First-principles data

At the DFT-r2SCAN level, orthorhombic Ga9Ir2La3 (Immm) shows a formation energy relative to the convex hull of 100 meV/atom, an atomisation energy per atom of 4.35 eV per atom, a DOS(E_F) of 0.42 per eV per atom, a band-structure Sommerfeld coefficient γ_band of 14.0 mJ/(mol K²), a theoretical density of 8.74 g cm⁻³ and a formation energy with SOC of -0.665 eV per atom.
According to r²SCAN+U, rhombohedral Pu6UO12 (R-3) has a formation energy relative to the convex hull of 0.0 meV/atom, a DOS(E_F) of 0.64 per eV per atom, a band-structure Sommerfeld coefficient γ_band of 28.5 mJ/(mol K²), a theoretical density of 10.77 g cm⁻³ and a N(E_F) with SOC of 0.74 per eV per atom.
According to DFT-r2SCAN, tetragonal Ru4CrTi5 (P4/mmm) has a formation energy relative to the convex hull of 18 meV/atom, an atomisation energy per atom of 5.87 eV per atom, a DOS(E_F) of 0.44 per eV per atom, a band-structure Sommerfeld coefficient γ_band of 10.3 mJ/(mol K²) and a theoretical density of 8.01 g cm⁻³.
According to DFT-r2SCAN, orthorhombic Sn3In3La2 (Pmmm) has a formation energy relative to the convex hull of 0.0 meV/atom, an atomisation energy per atom of 3.71 eV per atom, a DOS(E_F) of 0.47 per eV per atom, a band-structure Sommerfeld coefficient γ_band of 8.80 mJ/(mol K²), a theoretical density of 7.42 g cm⁻³ and a formation energy with SOC of -0.603 eV per atom.
According to DFT-r2SCAN, LaIrCN (P4/nmm) has a formation energy relative to the convex hull of 192 meV/atom, an atomisation energy per atom of 6.47 eV per atom, a DOS(E_F) of 0.26 per eV per atom, a band-structure Sommerfeld coefficient γ_band of 2.48 mJ/(mol K²), a theoretical density of 10.74 g cm⁻³ and a formation energy with SOC of -0.600 eV per atom.
At the DFT-r2SCAN level, LaZnGa3 (I-4m2) shows a formation energy relative to the convex hull of 0.0 meV/atom, an atomisation energy per atom of 3.37 eV per atom, a DOS(E_F) of 0.21 per eV per atom, a band-structure Sommerfeld coefficient γ_band of 2.45 mJ/(mol K²) and a theoretical density of 6.93 g cm⁻³.
According to DFT-r2SCAN, rhombohedral Sn4PdCo2 (R-3m) has a formation energy relative to the convex hull of 97 meV/atom, an atomisation energy per atom of 3.85 eV per atom, a DOS(E_F) of 0.53 per eV per atom, a band-structure Sommerfeld coefficient γ_band of 8.75 mJ/(mol K²), a theoretical density of 8.82 g cm⁻³ and a formation energy with SOC of -0.045 eV per atom.
According to DFT-r2SCAN, orthorhombic Th3PN6 (Cmc21) has a formation energy relative to the convex hull of 119 meV/atom, an atomisation energy per atom of 6.49 eV per atom, a DOS(E_F) of 0.58 per eV per atom, a band-structure Sommerfeld coefficient γ_band of 13.7 mJ/(mol K²), a theoretical density of 8.90 g cm⁻³ and a formation energy with SOC of -1.506 eV per atom.
According to DFT-r2SCAN, tetragonal ZnHf2ScN (P4/mmm) has a formation energy relative to the convex hull of 107 meV/atom, an atomisation energy per atom of 5.52 eV per atom, a DOS(E_F) of 0.41 per eV per atom, a band-structure Sommerfeld coefficient γ_band of 4.85 mJ/(mol K²), a theoretical density of 9.62 g cm⁻³ and a formation energy with SOC of -0.915 eV per atom.
According to r²SCAN+rVV10, monoclinic IrBa8F2 (C2/m) has a formation energy relative to the convex hull of 54 meV/atom, an atomisation energy per atom of 3.67 eV per atom, a DOS(E_F) of 0.72 per eV per atom, a band-structure Sommerfeld coefficient γ_band of 18.8 mJ/(mol K²), a theoretical density of 4.15 g cm⁻³ and a formation energy with SOC of -1.187 eV per atom.
At the DFT-r2SCAN level, monoclinic Zn3LaGe2 (C2/m) shows a formation energy relative to the convex hull of 114 meV/atom, an atomisation energy per atom of 3.04 eV per atom, a DOS(E_F) of 0.34 per eV per atom, a band-structure Sommerfeld coefficient γ_band of 4.86 mJ/(mol K²) and a theoretical density of 6.92 g cm⁻³.
At the DFT-r2SCAN level, Y2FeGaC (P4/mmm) shows a formation energy relative to the convex hull of 30 meV/atom, an atomisation energy per atom of 5.14 eV per atom, a DOS(E_F) of 0.42 per eV per atom, a band-structure Sommerfeld coefficient γ_band of 4.90 mJ/(mol K²) and a theoretical density of 5.62 g cm⁻³.
At the DFT-r2SCAN level, monoclinic WBa2KO6 (P21/c) shows a formation energy relative to the convex hull of 101 meV/atom, an atomisation energy per atom of 5.51 eV per atom, a DOS(E_F) of 0.18 per eV per atom, a band-structure Sommerfeld coefficient γ_band of 4.2 mJ/(mol K²), a theoretical density of 5.87 g cm⁻³ and a formation energy with SOC of -2.510 eV per atom.
At the DFT-r2SCAN level, tetragonal SnZn2SrSi (I4mm) shows a formation energy relative to the convex hull of 60 meV/atom, an atomisation energy per atom of 2.87 eV per atom, a DOS(E_F) of 0.18 per eV per atom, a band-structure Sommerfeld coefficient γ_band of 2.10 mJ/(mol K²), a theoretical density of 5.57 g cm⁻³ and a formation energy with SOC of -0.333 eV per atom.
According to DFT-r2SCAN, orthorhombic InZn2La (Pmma) has a formation energy relative to the convex hull of 51 meV/atom, an atomisation energy per atom of 2.77 eV per atom, a DOS(E_F) of 0.36 per eV per atom, a band-structure Sommerfeld coefficient γ_band of 3.36 mJ/(mol K²) and a theoretical density of 7.16 g cm⁻³.
According to DFT-r2SCAN, tetragonal Ag2ZrHf3 (P4mm) has a formation energy relative to the convex hull of 0.0 meV/atom, an atomisation energy per atom of 5.19 eV per atom, a DOS(E_F) of 0.40 per eV per atom, a band-structure Sommerfeld coefficient γ_band of 5.70 mJ/(mol K²), a theoretical density of 11.28 g cm⁻³ and a formation energy with SOC of -0.105 eV per atom.
According to DFT-r2SCAN, tetragonal Zn2Y3 (P4/mbm) has a formation energy relative to the convex hull of 49 meV/atom, an atomisation energy per atom of 3.33 eV per atom, a DOS(E_F) of 0.51 per eV per atom, a band-structure Sommerfeld coefficient γ_band of 6.00 mJ/(mol K²) and a theoretical density of 5.22 g cm⁻³.
At the DFT-r2SCAN level, rhombohedral ZrPu3Li4S8 (R-3m) shows a formation energy relative to the convex hull of 45 meV/atom, an atomisation energy per atom of 4.69 eV per atom, a DOS(E_F) of 0.48 per eV per atom, a band-structure Sommerfeld coefficient γ_band of 18.2 mJ/(mol K²), a theoretical density of 5.58 g cm⁻³ and a formation energy with SOC of -1.851 eV per atom.
According to DFT-r2SCAN, Co3Ni12Ga (P4/mmm) has a formation energy relative to the convex hull of 21 meV/atom, an atomisation energy per atom of 4.61 eV per atom, a DOS(E_F) of 0.88 per eV per atom, a band-structure Sommerfeld coefficient γ_band of 33.3 mJ/(mol K²) and a theoretical density of 9.19 g cm⁻³.
At the DFT-r2SCAN level, orthorhombic Mg3Ca (Cmcm) shows a formation energy relative to the convex hull of 53 meV/atom, an atomisation energy per atom of 1.85 eV per atom, a DOS(E_F) of 0.52 per eV per atom, a band-structure Sommerfeld coefficient γ_band of 4.88 mJ/(mol K²) and a theoretical density of 1.75 g cm⁻³.
At the DFT-r2SCAN level, hexagonal Cd3AmP3 (P63/mmc) shows a formation energy relative to the convex hull of 2 meV/atom, an atomisation energy per atom of 2.77 eV per atom, a DOS(E_F) of 0.36 per eV per atom, a band-structure Sommerfeld coefficient γ_band of 5.95 mJ/(mol K²), a theoretical density of 6.81 g cm⁻³ and a formation energy with SOC of -0.553 eV per atom.
At the DFT-r2SCAN level, tetragonal ZnMo4Ti5 (P4/mmm) shows a formation energy relative to the convex hull of 74 meV/atom, an atomisation energy per atom of 4.82 eV per atom, a DOS(E_F) of 1.38 per eV per atom, a band-structure Sommerfeld coefficient γ_band of 32.6 mJ/(mol K²) and a theoretical density of 7.28 g cm⁻³.
According to DFT-r2SCAN, rhombohedral Al12Pt6Ba (R-3m) has a formation energy relative to the convex hull of 59 meV/atom, an atomisation energy per atom of 5.07 eV per atom, a DOS(E_F) of 0.18 per eV per atom, a band-structure Sommerfeld coefficient γ_band of 7.8 mJ/(mol K²), a theoretical density of 8.19 g cm⁻³ and a formation energy with SOC of -0.883 eV per atom.
According to DFT-r2SCAN, hexagonal SnV3C2 (P63/mmc) has a formation energy relative to the convex hull of 76 meV/atom, an atomisation energy per atom of 5.86 eV per atom, a DOS(E_F) of 0.62 per eV per atom, a band-structure Sommerfeld coefficient γ_band of 8.70 mJ/(mol K²), a theoretical density of 6.88 g cm⁻³ and a formation energy with SOC of -0.441 eV per atom.